r2SCAN run on Ni5AuSn6 (R-3) finished: D(E) averaged from about 0.4 eV below to about 0.4 eV above E_F = 0.455 states/eV per atom
LDA run on trigonal Mo4Si2CN (P-3m1) (remark: doubtful: it includes the strain energy of another functional's geometry) finished: E_form = -0.3 eV/atom